We ran HSE06 on AlCoAg14 (Cmmm, #65) (remark: doubtful: it includes the strain energy of another functional's geometry) and found that its formation enthalpy is 0.0 eV atom⁻¹.

We ran r²SCAN+SOC on TaPt5 (C2/m, #12) and found that its DOS within ~0.2 eV of EF is 0.588 states/eV per atom.

When (P3N5H5Cl4)(P2O2NCl4) (P-1) is calculated with r²SCAN+rVV10, the mean Bader charge on phosphorus atoms is 3.44 e, the mean Bader charge on oxygen atoms is -1.50 e, the mean Bader charge on nitrogen atoms is -1.97 e, the mean Bader charge on hydrogen atoms is 0.51 e and the mean Bader charge on chlorine atoms is -0.62 e.

When Mn4GaSn3 (R3) is calculated with SevenNet-l3i5 (machine-learned potential), the V/N is 18 Å³ per atom.

When Cs2GaTiBr6 (Immm, #71) is calculated with r²SCAN+U+rVV10, the VB1–VB2 splitting in the spin channel of the VBM is 0.01 eV.

We ran r²SCAN+rVV10 on Ba3Pd2Sb3 (Cmcm, #63) and found that its ⟨ε2^inter⟩ (800–2500 nm) is 13.

When C10H8Br2CuN2 (C2/c, #15) is calculated with r²SCAN+rVV10, the formation enthalpy is -0.1 eV atom⁻¹.

We ran r²SCAN+rVV10 on Ba3HfS5 (I4/mcm, #140) and found that its conduction-band effective mass is 1.40 m_0.

We ran r2SCAN on the (100) surface of Mg2PN3 (Cmc21) (ending in Mg over N, from the bulk band edges) and found that its surface electron affinity χ is -0.5 eV.

When LaFeO3 (Imma, #74) is calculated with r2SCAN, the critical temperature for antiferromagnetic order is 686 K, the mean-field transition temperature TMF is 925 K, the Curie-Weiss temperature θCW is -853 K, the spin wave (SW) bandwidth WSW is 107 meV and the maximum magnon velocity v_max is 38 km s⁻¹. In the lab, LaFeO3 (Pnma) shows a Néel temperature of 750 K (approximate) and a Curie-Weiss temperature of -2000 K (very approximate, Curie-Weiss law poorly obeyed).

We ran r2SCAN on Rh5Pt2 (I4/mmm) (remark: metallic, and in good metals electrons carry most of the heat) and found that its B/G is 2.21, its longitudinal speed of sound is 5.45 km s⁻¹, its transverse acoustic velocity is 2.89 km s⁻¹, its vm is 3.23 km s⁻¹, its Debye temp. is 397 K and its glass limit of κ_lat is 1.1 W/mK.

We ran r2SCAN on ScZrZn4 (Immm, #71) and found that its bulk modulus B0 is 98 GPa.

When PuI2F (R3m) is calculated with r²SCAN+rVV10, the μ0M is 0.49 T.

We ran r2SCAN on the dilute limit of Mg doping in orthorhombic MnAl6 (remark: it replaces Al; with a chemical potential of 0.0 eV for the replaced atom) and found that its solution energy relative to the elemental solute is 0.40 eV.

When Nb3AsS3 (P63/m, #176) is calculated with r2SCAN, the Nb–S nearest-neighbor distance is 2.48 Å and the Nb–As nearest-neighbor distance is 2.64 Å.

When Ta8Cd (I4/mmm, #139) is calculated with PET-OMAD-S (machine-learned potential) (remark: without LO-TO splitting), the top zone-centre optical mode is 169 1/cm.

When amorphous Te-S-Si (45 at.% S and 5 at.% Si, balance Te) is calculated with r²SCAN+rVV10 (remark: a learned potential made the glass), the static relative permittivity is 31.0.

We ran r²SCAN+rVV10 on K2La2USe6 (C2/m) and found that its magnetization M is 0.0 Bohr magnetons per atom.

When amorphous aluminum silicon oxide (Al0.68Si0.32O1.66) is calculated with r2SCAN (remark: a learned potential made the glass), the static relative permittivity is 7.286.

We ran r2SCAN on Be8GeSi2As2Se7 (Pmm2, #25) and found that its magnetization M is 0.0 Bohr magnetons per atom.

We ran r²SCAN+rVV10 shifted to the HSE06 gap on CsAsSe3 (P21, #4) and found that its calculated absorption onset relative to the band gap is 0.02 eV, its direct absorption onset at α = 10 μm⁻¹ is 2.39 eV, its 589 nm absorption coefficient due to k-conserving transitions is 1.3 per μm and its limiting efficiency of a 0.5-micrometre-thick solar cell based on the direct absorption spectrum is 20.4 %.

We ran r²SCAN+D3(BJ)-ATM on Ta10MoW (C2/m) (-1.5% biaxial strain in the (001) plane) and found that its DOS within ~0.4 eV of EF is 1.055 states/eV per atom.

We ran TASK on LiGaO2 (R-3m, #166) (remark: doubtful) and found that its harmonic average of the effective mass of holes over crystal directions is 1.433 m_0.

When AgAuSe (P21, #4) (evaluated at temperature T = 300 K) is calculated with r²SCAN+rVV10, the κL along a in a single 100 nm grain is 0.31 W/mK, the intragranular κ_lat along the b axis (grain size 100 nm) is 0.83 W/mK and the κL along c in a single 100 nm grain is 0.70 W/mK.